According to r2SCAN+rVV10, NaInPaBr6 [No. 163] has an electron band mass of 21.00 m₀.
According to r2SCAN + spin-orbit coupling, LiSmGe [No. 189] (remark: The undoped crystal's own electrons and holes change the coefficient by 10 μV/K or more up to 10²⁰ per cm³ at 300 K, up to 10²⁰ at 600 K and up to 10²¹ at 900 K, and the second set's often at heavier doping and lower temperature too. Those values, of which some even have their sign reversed, hang on the overlap, and on giving electrons and holes the same relaxation time. r2SCAN can close a real gap. In the DFT code and without spin-orbit coupling, HSE06 gives these bands no gap) has an intrinsic Seebeck coefficient at 300 K of -58 μV K⁻¹, an intrinsic Seebeck coefficient at 600 K of -47 μV K⁻¹ and an intrinsic Seebeck coefficient at 900 K of -33 μV K⁻¹.